According to r²SCAN+rVV10, monoclinic InPS₂Se₂ [C2/m] has a volume of the conventional unit cell (Z = 4) of 591.6 Å³ and a volume per atom of 24.65 Å³. At the r²SCAN+rVV10 level, cubic CuLi₂Sb [F4̄3m] shows a volume of the conventional unit cell of 246.7 Å³, a number of formula units Z of 4 and a volume per atom of 15.42 Å³.